Simulation summary

[DFT (r2SCAN)] Sr2Pd6In (C2/m): maximum ρλ over the transport axes = 28.4 ×10⁻¹⁶ Ω m²
[DFT (r2SCAN)] B20 MnSi (P2₁3): mean Bader charge on manganese atoms = 0.19 e, mean Bader charge on silicon atoms = -0.19 e
[DFT (r2SCAN)] Np₂PdBaS₄ (Cmcm): mean Bader charge on barium atoms = 1.46 e, mean Bader charge on palladium atoms = -0.12 e, mean Bader charge on neptunium atoms = 1.82 e, mean Bader charge on sulfur atoms = -1.25 e
[r2SCAN+rVV10 with HSE06 band edges] Ni₂Si(001) [Pnma]/HfS₃(001) [P2₁/m] interface (remark: this method failed a lab check: a barrier's change between two metals on one substrate): electron Schottky barrier = 0.28 eV, hole Schottky barrier = 1.66 eV
[DFT (r2SCAN)] Al₁₂Mo (Im-3), at a temperature of 600 K (remark: metallic, and in good metals electrons carry most of the heat; by r2SCAN, their part is 33 W/(m K) at 300 K; the lattice part leaves out scattering by electrons, so may be too high): κ_lat = 2.8 W m-1 K-1, isotopically pure κph = 2.8 W m-1 K-1, lattice contribution to the thermal conductivity with 100 nm grains = 2.5 W m-1 K-1, thermal diffusivity due to phonons = 1.2 mm²/s, CV per unit volume = 2.44 MJ/(m³ K), Cv-weighted anharmonic phonon linewidth as % of frequency = 3.1
[r2SCAN+D4] Zn₅MgO₆(100) surface (C2/m), 12.8 Å thick film: γ_surf = 1.0 J m⁻²
[DFT (r2SCAN)] In₂Ti₄C (I4₁/amd): slope of ln(magnetic moment) vs. ln(volume) = 0.95, bulk modulus (K) = 126 GPa
[SG4] MoTa₈ (I4/mmm): density of states within about 0.2 eV of the Fermi energy = 1.202 states/eV per atom